Pb₂SnS₃ in Pmmn, No. 59, (0 1 0) surface, 18.6 Å thick film by HISS → surface electron affinity 2.85 eV
Al₄Cr₂O₉ in P3̄c1, No. 165, (0001) surface, outermost layer Cr, subsurface 3 O, from the bulk band edges by r2SCAN+U → surface electron affinity 1.01 eV
Ca₂Ta₂O₇ in Cmc2₁, No. 36, (1 1 0) surface, outermost layer CaO, subsurface O, from the bulk band edges by HSE06 hybrid DFT → surface electron affinity 2.32 eV
spinel ZnFe₂O₄, (1 1 0) surface, outermost layer half a plane of O, subsurface half a plane of Fe, half a plane of O and ZnFeO₂, from the bulk band edges by r2SCAN+U → surface electron affinity 4.64 eV
zinc-blende AlAs in F-43m, (110) surface, 10.0 Å film by PBE0@PBE → surface electron affinity 4.01 eV; vs expt.: AlAs (zincblende, F-43m): surface electron affinity = 3.5 eV (298 K)
CuScSnSeS2 in Cmcm, (100) surface, ending in CuScSnSeS2 over CuScSnSeS2, from the bulk band edges by r2SCAN meta-GGA → surface electron affinity 4.16 eV
BaBi₂O₆ in Fddd, No. 70, (0 1 0) surface, outermost layer BaBi₂O₆, subsurface BaBi₂O₆, from the bulk band edges by HSE06 hybrid DFT → surface electron affinity 4.99 eV
Ga₂Si₂O₇ in P2₁/c, No. 14, (1 0 0) surface, outermost layer O, subsurface Ga, O and Si, from the bulk band edges by r2SCAN meta-GGA → surface electron affinity 4.41 eV
Zn2Si2AsP3 in C2, (11-1) surface, ending in SiP over ZnP, from the bulk band edges by r2SCAN meta-GGA → surface electron affinity 4.04 eV
RbCd(CO₃)F in P6̄m2, No. 187, (0001) surface, outermost layer CdCO₃, subsurface RbF, from the bulk band edges by HSE06 hybrid DFT → surface electron affinity 3.51 eV
MgZnSe2 in R3m, (11-20) surface, ending in MgZnSe2 over MgZnSe2, from the bulk band edges by r2SCAN+rVV10 → surface electron affinity 3.95 eV
chalcopyrite CuGaSe₂ in I4̄2d, No. 122, (1 1 0) surface, 4.0 Å thick film by PBEsol+D3 → surface electron affinity 3.53 eV; vs expt.: CuGaSe2 (I-42d): surface electron affinity = 4 eV
Ca₅Al₂Si₃O₁₄ in C2/c, No. 15, (0 1 0) surface, outermost layer 2 O (out of 8 O), subsurface 6 O (out of 8 O) and Ca, from the bulk band edges by r2SCAN meta-GGA → surface electron affinity 0.47 eV
SrMnAsF in P4/nmm, (101) surface, ending in Sr over MnF, from the bulk band edges by r2SCAN meta-GGA → surface electron affinity 1.41 eV
LuAsO₄ in I4₁/amd, No. 141, (1 1 0) surface, outermost layer 2 O, subsurface LuAs, from the bulk band edges by HSE06 hybrid DFT → surface electron affinity 3.44 eV
orthorhombic YTiO₃, (1 0 0) surface, outermost layer 2 O, subsurface Y, from the bulk band edges by r2SCAN meta-GGA → surface electron affinity 3.03 eV
CdSn₄Se₅ in I4/m, No. 87, (1 1 0) surface, 13.2 Å thick film by DFT-LDA → surface electron affinity 4.11 eV
Be4Te3Se in P-4m2, (001) surface, ending in half a plane of Be over Te, Be, Te, Be and Se, from the bulk band edges by HSE06 hybrid DFT → surface electron affinity 2.84 eV
NaBC₄O₈ in Cmcm, No. 63, (1 0 0) surface, outermost layer O, subsurface O and C, from the bulk band edges by HSE06 hybrid DFT → surface electron affinity 3.48 eV
CrF₅ in Pbcm, No. 57, (0 1 0) surface, outermost layer half a plane of F, subsurface F, from the bulk band edges by r2SCAN+U+rVV10 → surface electron affinity 8.32 eV
Ag3(NO3)2(N3) in Cmc21, (100) surface, ending in AgN3 over O, from the bulk band edges by HSE06 hybrid DFT → surface electron affinity 2.85 eV
InAl₂P₃ in Cc, No. 9, (1 0 1) surface, outermost layer P, subsurface InAl₂P, from the bulk band edges by HSE06 hybrid DFT → surface electron affinity 3.68 eV
Ca₂GeB₂O₇ in P4̄2₁m, No. 113, (2 0 1) surface, outermost layer O, subsurface O, O and B, from the bulk band edges by HSE06 hybrid DFT → surface electron affinity 0.57 eV
BaIn₂Se₄ in Fddd, No. 70, (0 1 1) surface, outermost layer 4 Se, subsurface In, from the bulk band edges by HSE06 hybrid DFT → surface electron affinity 3.75 eV